Calculated properties

At the r2SCAN meta-GGA level, Ag5Al3 (Pmm2) shows a mean Ag Bader volume of 19.1 Å^3 and a mean Al Bader volume of 12.3 Å^3.

At the r2SCAN+U level, Mn3OF5 (P1, No. 1) shows a mean Mn Bader volume of 9.4 Å^3, a mean O Bader volume of 14.3 Å^3 and a mean F Bader volume of 13.7 Å^3.

At the r2SCAN meta-GGA level, MgHf4Zr5 (P4/mmm, No. 123) shows a mean Mg Bader volume of 11.9 Å^3, a mean Hf Bader volume of 24.3 Å^3 and a mean Zr Bader volume of 24.1 Å^3.

At the r2SCAN meta-GGA level, ZrVNi (Amm2, No. 38) shows a mean Zr Bader volume of 15.1 Å^3, a mean V Bader volume of 14.3 Å^3 and a mean Ni Bader volume of 16.4 Å^3.

At the r2SCAN meta-GGA level, CaNi4B (P6/mmm, No. 191) shows a mean Ca Bader volume of 12.1 Å^3, a mean Ni Bader volume of 13.3 Å^3 and a mean B Bader volume of 7.8 Å^3.

At the r2SCAN meta-GGA level, Ba3IrO5 (Immm) shows a mean Ba Bader volume of 23.6 Å^3, a mean Ir Bader volume of 12.0 Å^3 and a mean O Bader volume of 13.4 Å^3.

According to r2SCAN meta-GGA, AgRhO2 (P63/mmc, No. 194) has a mean Ag Bader volume of 18.9 Å^3, a mean Rh Bader volume of 11.8 Å^3 and a mean O Bader volume of 10.1 Å^3.

At the r2SCAN meta-GGA level, CaAuSi (Imm2, No. 44) shows a mean Ca Bader volume of 13.0 Å^3, a mean Au Bader volume of 27.2 Å^3 and a mean Si Bader volume of 19.8 Å^3.